First-principles data

Gd2Zr2O7 (Fd-3m)
functional: r2SCAN
volume of the conventional unit cell (Z = 8): 1182 Å³
volume per atom: 13.43 Å³

GaAl(PO4)2 (P3_221, trigonal)
functional: r2SCAN
volume of the conventional unit cell: 463.0 Å³
number of atoms in the cell: 36

zircon-type YbVO4
functional: r²SCAN+D3
volume of the conventional unit cell (24 atoms): 306.0 Å³

RbK2Cr8O17 (Cm, monoclinic)
functional: PBE+U
volume of the conventional unit cell (56 atoms): 716.2 Å³